When CoFeNb₂Te₄ [P3m1] (double counting: fixed, kelvin: 600) is calculated with PBEsol+DMFT at 600 K with a fixed double counting, the magnetic-ion character at the poorer band edge in DMFT, set to 0 if gapless or if a wide band determines the gap is 0.00 %. We ran PBEsol+DMFT at 600 K with J = 0.68 eV and a fixed double counting on MnFeB₂ [Amm2] (j: 0.68, double counting: fixed, bands: pbesol, kelvin: 600) and found that its magnetic-ion character at the poorer band edge in DMFT, set to 0 if gapless or if a wide band determines the gap is 0.00 %. We ran PBEsol+DMFT at 600 K with a fixed double counting on Sc₃Fe₇B₂ [R3̄m] and found that its magnetic-ion character at the poorer band edge in DMFT, set to 0 if gapless or if a wide band determines the gap is 0.00 % and its site-averaged persistent magnetic moment μ_Fe in DMFT is 1.02 μ_B. When CrTi₂O₅ [P1̄] is calculated with r2SCAN+DMFT at 600 K, the magnetic-ion character at the poorer band edge in DMFT, set to 0 if gapless or if a wide band determines the gap is 62 %. We ran r2SCAN+DMFT at 600 K with a fixed double counting on TiNb₅Mn₉Sn₄Ge [I4̄] (double counting: fixed, bands: r2scan, kelvin: 600) and found that its magnetic-ion character at the poorer band edge in DMFT, set to 0 if gapless or if a wide band determines the gap is 0.00 %. When CoZnGa [Pmmm] is calculated with PBEsol+DMFT at 600 K with a fixed double counting, the magnetic-ion character at the poorer band edge in DMFT, set to 0 if gapless or if a wide band determines the gap is 0.00 %. When NiTaN₂ [R3̄m] (double counting: following, bands: r2scan, kelvin: 600) is calculated with r2SCAN+DMFT at 600 K, the magnetic-ion character at the poorer band edge in DMFT, set to 0 if gapless or if a wide band determines the gap is 64 %. We ran r2SCAN+DMFT at 600 K with a fixed double counting on TiCr3Al2 [P-3m1] (double counting: fixed, bands: r2scan, kelvin: 600) and found that its magnetic-ion character at the poorer band edge in DMFT, set to 0 if gapless or if a wide band determines the gap is 0.00 %. We ran PBEsol+DMFT at 600 K with U = 7.3 eV and a fixed double counting on Fe₅GeSi₄ [R3̄m] (u: 7.3, double counting: fixed, bands: pbesol, kelvin: 600) and found that its magnetic-ion character at the poorer band edge in DMFT, set to 0 if gapless or if a wide band determines the gap is 0.00 %. We ran r2SCAN+DMFT at 600 K with a fixed double counting on K4Ti5(CN2)10 [C2/m] (double counting: fixed, bands: r2scan, kelvin: 600) and found that its magnetic-ion character at the poorer band edge in DMFT, set to 0 if gapless or if a wide band determines the gap is 0.00 %. When Ti2Fe2Ir2GaGe [P-4m2] (double counting: fixed, bands: pbesol, kelvin: 600) is calculated with PBEsol+DMFT at 600 K with a fixed double counting, the magnetic-ion character at the poorer band edge in DMFT, set to 0 if gapless or if a wide band determines the gap is 0.00 %. We ran r2SCAN+DMFT at 600 K with a fixed double counting on Nb₂Fe [P3̄m1] (double counting: fixed, bands: r2scan, kelvin: 600) and found that its magnetic-ion character at the poorer band edge in DMFT, set to 0 if gapless or if a wide band determines the gap is 0.00 %. When Zr₂Fe₃Al [P6₃/mmc] (double counting: fixed, kelvin: 600) is calculated with r2SCAN+DMFT at 600 K with a fixed double counting, the magnetic-ion character at the poorer band edge in DMFT, set to 0 if gapless or if a wide band determines the gap is 0.00 %. When MnNb₄Te₄ [P4/m] (double counting: fixed, bands: r2scan, kelvin: 600) is calculated with r2SCAN+DMFT at 600 K with a fixed double counting, the magnetic-ion character at the poorer band edge in DMFT, set to 0 if gapless or if a wide band determines the gap is 0.00 %. We ran r2SCAN+DMFT at 600 K with a fixed double counting on L10 CoPd (double counting: fixed, bands: r2scan, kelvin: 600) and found that its magnetic-ion character at the poorer band edge in DMFT, set to 0 if gapless or if a wide band determines the gap is 0.00 %. When LaCoSi [P4/nmm] (double counting: fixed, kelvin: 600) is calculated with PBEsol+DMFT at 600 K with a fixed double counting, the magnetic-ion character at the poorer band edge in DMFT, set to 0 if gapless or if a wide band determines the gap is 0.00 %.